First-principles data

1. Ag2ScTe3 in P21/m: r²SCAN+rVV10 occupation n_4d per Ag atom 9.8, silver 4d band centre (filled states only, Fermi level at zero) -4.39 eV, occupation n_3d per Sc atom 1.8, scandium 3d band centre (filled states only, Fermi level at zero) -1.77 eV, occupation n_5s per Te atom 1.9, tellurium 5s band centre (filled states only, Fermi level at zero) -10.74 eV
2. Hf2Rh3In2 in R-3m: r2SCAN R(450 nm) 42 %, R(550 nm) 49 %, R(633 nm) 46 %, R(650 nm) 45 %
3. La2NiAu in Pmc21: r2SCAN density of states at the Fermi level 0.93 per eV per atom
4. Rb2TiF5 in P4/mmm: r²SCAN+rVV10 mean atomic volume 19 Å³/atom